DFT results

Formula	Theory	Result
orthorhombic Sr2In2O5 (100)/rock-salt MgO (100)	r2SCAN+rVV10	shortest distance across 1.99 Å
tetragonal NbP (101)/orthorhombic BiInO3 (010)	r2SCAN+rVV10	shortest distance across 1.68 Å; interface dipole 0.47 eV
C2/m Sc2Si2O7(010) on Fd-3m Si(111), fit 3	r2SCAN+rVV10	shortest distance across 1.72 Å
cubic CdS (100)/cubic GaAs (100), lattice match 2	r2SCAN+rVV10	shortest distance across 2.40 Å
tetragonal NbP (001)/orthorhombic AlInN2 (010) [wurtzite (10-10)]	r2SCAN+rVV10	shortest distance across 2.09 Å
monoclinic In6S7 (001)/tetragonal BaTiO3 (210)	r2SCAN+rVV10	shortest distance across 2.02 Å
monoclinic Ni3Sn4 (001)/cubic CsH (100)	r2SCAN+rVV10	shortest distance across 1.54 Å; interface dipole 3.11 eV
hexagonal LaGa2 (10-11)/rhombohedral Ba2BiSbO6 (11-20)	r2SCAN+rVV10	shortest distance across 1.89 Å; interface dipole -0.65 eV
orthorhombic SrNbO3 (010)/cubic GeTe (100)	r2SCAN+rVV10	shortest distance across 2.94 Å; interface dipole -1.49 eV
Fd-3m SrPd2(110) on Fd-3m La2Hf2O7(110)	r2SCAN+rVV10	shortest distance across 2.21 Å; interface dipole 1.04 eV
cubic YP (100)/cubic SiGe (110)	r2SCAN+rVV10	shortest distance across 2.35 Å; interface dipole -0.882 eV
P63/mmc MnSb(10-11) on P-421m BaS3(100)	r2SCAN+rVV10	shortest distance across 2.30 Å; interface dipole -0.81 eV
cubic TiN (100)/tetragonal BaHfN2 (001)	r2SCAN+rVV10	shortest distance across 2.05 Å; interface dipole 2.74 eV
rhombohedral BiAlO3 (11-20)/cubic Cu3TaS4 (110)	r2SCAN+rVV10	shortest distance across 1.91 Å
rhombohedral PdCoO2 (01-12)/rhombohedral ScCl3 (0001)	r2SCAN+rVV10	shortest distance across 2.91 Å; interface dipole 0.34 eV
tetragonal CdSnAs2 (100)/tetragonal InGaSb2 (001) [zincblende (100)], lattice match 3	r2SCAN+rVV10	shortest distance across 2.47 Å
tetragonal InGaAs2 (001) [zincblende (100)]/cubic CuBr (100), lattice match 2	r2SCAN+rVV10	shortest distance across 2.28 Å
Fm-3m Al(111) on Cm B4C(010), fit 2	r2SCAN+rVV10	shortest distance across 2.02 Å; interface dipole -0.0572 eV
orthorhombic CrB (010)/monoclinic BiS2 (10-1)	r2SCAN+rVV10	shortest distance across 2.03 Å; interface dipole -0.77 eV
hexagonal C (0001)/rhombohedral NaBiO3 (0001)	r2SCAN+rVV10	shortest distance across 2.68 Å; interface dipole -0.0620 eV
rhombohedral Ni3Se2 (10-11)/cubic GaSb (110)	r2SCAN+rVV10	shortest distance across 2.47 Å; interface dipole 0.19 eV
pyrite-type PdAs2 (110)/cubic HfO2 (110)	r2SCAN+rVV10	shortest distance across 1.79 Å; interface dipole 2.00 eV
Pm-3m NdHg(100) on Pnma MoO3(100)	r2SCAN+rVV10	shortest distance across 2.52 Å; interface dipole -3.20 eV
orthorhombic NiSi (001)/orthorhombic BiVO4 (010)	r2SCAN+rVV10	shortest distance across 1.68 Å; interface dipole -0.62 eV